DFT results

We ran r2SCAN+rVV10 on RbKIF2 in I4/mmm, no. 139 and found that its total spin moment per formula unit is 0.00 μB. We ran r²SCAN on Nb6PdPt in Pm-3 and found that its magnetic moment is 0.00 μB/formula unit. We ran HSE06+D3 on K2O in Pnma, no. 62 and found that its net magnetic moment is 0.00 μB/formula unit. We ran r²SCAN on Cs2CaMn2Te4 in C2/m, no. 12 (remark: not the ground state) and found that its total magnetic moment per formula unit is 10.00 μB. We ran r²SCAN on Ni3As5Te in Pmn2_1, no. 31 and found that its magnetic moment is 0.00 μB/formula unit. We ran r²SCAN on TiTa2Cr in P4/mmm, no. 123 and found that its magnetic moment per formula unit is 0.00 μB. We ran r2SCAN+U on Li2FeAlO4 in C2221 and found that its magnetic moment is 0.00 μB per formula unit. When FeNiBeSi in F-43m, no. 216 is calculated with r²SCAN, the net moment per formula unit is 0.00 μB. When Cs2AgNbSe4 in Fddd, no. 70 is calculated with GGA-PBE, the M_tot is 0.00 μB per formula unit. When MnCu6Au5 in Immm, no. 71 is calculated with r²SCAN, the net moment is 4.16 μB/formula unit. When V5Ge3B in P6_3/mcm, no. 193 is calculated with GGA-PBE, the total magnetic moment is 0.00 μB per formula unit. When Li3Rh4As in R-3m, no. 166 is calculated with r²SCAN, the total spin moment is 0.00 μB per formula unit. When MgBe3Te4 in I-42m, no. 121 is calculated with r2SCAN+rVV10, the total spin moment per formula unit is 0.00 μB. When MgMnNi4Au2N2 in I4/mmm, no. 139 is calculated with r2SCAN+SOC (remark: not the ground state), the total magnetic moment per formula unit is 3.66 μB. When HfTi2VSe8 in Pmmm, no. 47 is calculated with HSE (remark: another spin order may be lower), the net magnetic moment per f.u. is 1.29 Bohr magnetons. We ran r²SCAN on Zr5AsP in Cc and found that its total magnetic moment is 0.00 μB/formula unit.